First-principles data

compound	symmetry	theory	result
Mg5Ag3	I4/mcm	r2SCAN	energy above hull 18 meV/atom; cohesive energy 2.30 eV/atom; states at Fermi level 0.17 per eV per atom; unenhanced Sommerfeld coefficient 3.28 mJ/(mol K²); density 4.78 g/cm³
NiPu2ZrS5	Cmc21	r2SCAN	energy above hull 2 meV/atom; cohesive energy 5.33 eV/atom; states at Fermi level 0.09 per eV per atom; unenhanced Sommerfeld coefficient 1.98 mJ/(mol K²); density 7.52 g/cm³; formation energy with spin-orbit coupling -1.796 eV/atom